Calculated properties

According to r2SCAN meta-GGA, rhombohedral Fe4CoGa2 in R-3m has a magnetic moment per formula unit of 10.66 μB.
At the r2SCAN meta-GGA level, triclinic AgAu3O6 in P1 shows a net moment per formula unit of 0.00 μB.
At the r2SCAN+rVV10 level, triclinic In7SnCAs7S32 in P1 shows a net moment per formula unit of 0.00 μB.
According to r2SCAN meta-GGA, monoclinic NaY2OsO6 in P21/c has a total magnetic moment of 0.00 μB per formula unit.
At the r2SCAN meta-GGA level, orthorhombic GaAlSiO5 in Pnma shows a net magnetic moment per formula unit of 0.00 μB.
At the r2SCAN meta-GGA level, cubic NiPS in P213 (remark: the magnetic order is undecided) shows a total spin moment of 0.58 μB/formula unit.
At the PBE+U level, rhombohedral LiMn2Cr3O8 in R3m (remark: the magnetic order is undecided) shows a magnetic moment of 17.00 μB/formula unit.
According to DFT (PBE), tetragonal Ba2CdAs2 in P-4m2 has a magnetic moment per formula unit of 0.00 μB.
At the r2SCAN meta-GGA level, cubic Na3PO4 in P-43n shows a total magnetic moment per formula unit of 0.00 μB.
At the r2SCAN meta-GGA level, hexagonal Y3Ir2In3 in P-62m shows a net magnetic moment of 0.00 μB/formula unit.
At the r2SCANh level, monoclinic RaTi5O11 in P21/c shows a total magnetic moment per formula unit of 0.00 μB.
According to r2SCAN+U, monoclinic Ca2CuNi2V3O12 in P21/c has a net moment per formula unit of 0.00 μB.
At the r2SCAN+rVV10 level, rhombohedral RaThF6 in R-3m shows a total spin moment of 0.00 μB/formula unit.
According to r2SCAN meta-GGA, monoclinic Cs3SrSiSe2S2I in P21/c has a net magnetic moment of 0.00 μB per formula unit.
At the r2SCAN+U level, Na13Ni7O20 in P1 shows a magnetic moment of 0.00 μB/formula unit.
At the r2SCAN meta-GGA level, tetragonal Mn4Bi2N in I41/amd shows a net moment of 0.00 μB/formula unit.
At the r2SCAN meta-GGA level, MgVCo4Ga2 in P4/mmm (remark: another spin order may be lower) shows a net moment per formula unit of 1.46 μB.
According to r2SCAN meta-GGA, orthorhombic Sr3HgSnS4F4 in C2221 has a total spin moment of 0.00 μB per formula unit.
According to r2SCAN+rVV10, antifluorite K2O in Fm-3m has a total magnetic moment per formula unit of 0.00 μB.
At the r2SCAN meta-GGA level, Ru4B in P-3m1 shows a net magnetic moment per formula unit of 0.00 μB.
According to r2SCAN meta-GGA, LiIr in P-6m2 has a total magnetic moment per formula unit of 0.00 μB.
According to r2SCAN+U, tetragonal Mg3Mn2O5 in I4/mmm has a total spin moment per formula unit of 0.00 μB.
According to DFT (PBEsol), AlCo3 in Pm-3m has a net magnetic moment of 3.78 μB/formula unit.
At the r2SCAN+U level, paraelectric hexagonal YMnO3 in P63/mmc shows a magnetic moment per formula unit of 0.00 μB.
At the DFT (PBE) level, monoclinic Sr3CdFe2O6 in C2/m (remark: another spin order may be lower) shows a magnetic moment per formula unit of 6.60 μB.
According to r2SCAN meta-GGA, tetragonal TaSiAs in P4/nmm has a net moment of 0.00 μB/formula unit.
At the r2SCAN meta-GGA level, orthorhombic Ho3Pt in Pnma (remark: 4f moments left out; the magnetic order is undecided) shows a net magnetic moment of 0.45 μB/formula unit.
At the r2SCAN meta-GGA level, trigonal Ti2V3Tc4 in P-3m1 shows a total spin moment of 0.00 μB/formula unit.
At the r2SCAN+U+rVV10 level, CsCoCrCl6 in C2 shows a magnetic moment per formula unit of 0.00 μB.
According to r2SCAN+rVV10, Gd3AsS2 in P-3m1 has a magnetic moment of 0.00 μB/formula unit.
At the r2SCAN+rVV10 level, tetragonal KPdTe in P4/nmm shows a net magnetic moment of 0.00 μB per formula unit.
At the PBE+U level, monoclinic CoNi3O6 in Pm (remark: another spin order may be lower) shows a magnetic moment of 5.0 μB/formula unit.